Within r²SCAN, LaMoO3 [Pnma] is found to have a shear modulus of 65 GPa and a Young's modulus E of 173 GPa.
YRhSb [P6_3mc] was studied in r²SCAN, where its shear modulus equals 43 GPa and its Young's modulus E equals 114 GPa.